HSE06 predicts that the tungsten self-interstitial in beta-La<sub>2</sub>WO<sub>6</sub> has a (+1/-1) transition level above the valence band of 4.09 eV and a (+1/-1) transition level below the conduction band of 0.65 eV.